Task: estimate the HSE06 result for cubic intermetallic Sc3Pb (Pm-3m, cubic).
Answer: volume of the conventional unit cell 95.23 Å³, number of formula units Z 1 and volume per atom 23.81 Å³

Q: What does r²SCAN give for cubic magnesium manganese nickel germanide MgMnNi4Ge2 (Fd-3m, cubic)?
A: The unit cell volume (Z = 16) is 1564 Å³.

Q: What does r²SCAN+rVV10 give for tetragonal intermetallic KZr2In3 (I4/mmm, tetragonal)?
A: The conventional cell volume (24 atoms) is 739.7 Å³.

Task: estimate the GGA-PBEsol result for In3Ga2P4As (R3m).
Answer: conventional cell volume (hexagonal axes) 713.3 Å³ and number of atoms in the cell 30

Task: estimate the r²SCAN result for Ti3Ta2Ag2C3 (R3m).
Answer: cell volume (hexagonal axes, Z = 3) 409.8 Å³

Task: estimate the HSE06 result for rhombohedral Ca3SiO (R-3, rhombohedral).
Answer: unit cell volume (hexagonal axes) 700.8 Å³ and number of atoms in the cell 30

Task: estimate the r²SCAN+rVV10 result for tetragonal calcium bismuth aluminum telluride Ca4Bi2Al8Te13 (I-4, tetragonal).
Answer: cell volume 1832 Å³ and number of formula units Z 2

Task: estimate the r²SCAN result for Ta3Ga (Cmcm).
Answer: unit cell volume 274.3 Å³ and number of atoms in the cell 16

Q: What does GGA-PBEsol give for orthorhombic zinc mercury selenide ZnHg3Se4 (Amm2, orthorhombic)?
A: The volume of the conventional unit cell is 457.2 Å³ and the number of atoms in the cell is 16.

Q: What does GGA-PBEsol give for tetragonal intermetallic MgEr2 (I4/mmm, tetragonal)?
A: The unit cell volume is 173.9 Å³ and the number of formula units Z is 2.

Task: estimate the PET-OMAD-S (machine-learned potential) result for rhombohedral Al2Ga3N4P (R3m, rhombohedral).
Answer: unit-cell volume (hexagonal axes, Z = 3) 372.6 Å³ and volume per atom 12.42 Å³

Task: estimate the r²SCAN result for monoclinic sodium yttrium osmium oxide NaY2OsO6 (P2_1/c, monoclinic).
Answer: cell volume 245.4 Å³ and number of atoms in the cell 20